Simulation summary

CsScGeBr6 (P312) by r2SCAN+D3(BJ) => unit cell volume (9 atoms) 344.8 Å³, volume per atom 38.31 Å³
Ag2PbHfO4 (P-6m2) by DFT (r2SCAN) => cell volume (Z = 1) 133.0 Å³